1. ordered Hg0.4Zn0.6Se0.2Te0.8 (space group #8): DFT-r2SCAN volume 30.1 Å3/atom
2. KBaMg3As3 (space group #129): DFT-HSE06 computed bandgap energy 1.42 eV
3. Ta4SiP (space group P4/mcc): DFT-r2SCAN Ta 5d electron count per atom (filled states) 4.1, DOS-weighted average of E − EF over occupied Ta 5d states -2.83 eV, Si 3p electron count per atom (filled states) 2.9, DOS-weighted average of E − EF over occupied Si 3p states -4.66 eV, P 3p electron count per atom (filled states) 3.4, DOS-weighted average of E − EF over occupied P 3p states -5.95 eV
4. SrV2(P2O7)2 (space group #2): r²SCAN+U Sr-site Vzz 10.3 ×10²¹ V/m², EFG asymmetry parameter η at the Sr site 0.59, magnitude of the Sr quadrupole coupling constant 75.7 MHz, highest Sr NQR frequency 12.3 MHz
5. layered LiVO2: PBE0 computed direct band gap 3.84 eV
6. Ti3PdN (space group Cmcm): DFT-r2SCAN minimum titanium–nitrogen bond distance d_min 2.07 Å, minimum titanium–palladium bond distance d_min 2.64 Å
7. tetragonal tungsten bronze K2LaTa5O15: DFT-r2SCAN volume 13.6 Å3/atom
8. cristobalite-type BAsO4, arsenic on the boron site (AsB), in the growth that favours it most: r²SCAN with HSE06 band edges (remark: further charges may be stable) formation energy E_f of the defect with charge +2 for a Fermi level at the top of the valence band -3.93 eV, formation energy E_f of the defect with charge +1 for a Fermi level at the top of the valence band -0.96 eV, formation energy E_f of the defect with charge 0 for a Fermi level at the top of the valence band 2.10 eV